Calculated properties

We ran r2SCAN on the (110) surface of Mg4B6O13 (I-43m) (ending in half a plane of B over 2 O) and found that its E_surf is 1.37 J/m².
When Zn4Ag2Pd2Ba3 (P-3m1) is calculated with r2SCAN, the 400–700 nm absorption cross section per volume of a sphere in water in the small-particle limit is 25 μm²/μm³ and the 700–1350 nm absorption cross section per volume of a sphere in water in the small-particle limit is 6.9 μm²/μm³.
We ran MACE-MPA-0 (machine-learned potential) on Ni6CoFe (Cmcm) (-0.5% (010) biaxial strain) and found that its mean atomic volume is 11.0 Å³ per atom.
We ran r²SCAN+rVV10 on Na2TbYSe4 (P2/m) and found that its nearest-neighbour Y–Se distance is 2.86 Å, its nearest-neighbour Tb–Se distance is 2.87 Å and its nearest-neighbour Na–Se distance is 3.00 Å.